* strontium hafnate (SrHfO3) (No. 167): WC unit cell volume (hexagonal axes, Z = 6) 404.9 Å³
* PbAlPd2 (No. 14): PET-MAD-S 1.6 (machine-learned potential) conventional cell volume 294.3 Å³, number of atoms in the cell 16
* InBiSb4Te9 (No. 8): PBE+D3(BJ) cell volume 947.7 Å³, number of formula units Z 2, volume per atom 31.59 Å³
* Sr6SeTeS4 (No. 5): GGA-PBEsol conventional cell volume 690.1 Å³, number of atoms in the cell 24, volume per atom 28.75 Å³